Computed values

crystal, space group, method, unit cell volume [Å³], number of formula units Z, volume per atom [Å³]
Ti2CeBaO5, "P4/mmm, tetragonal", r2SCAN+U, 121.0, 1, 13.45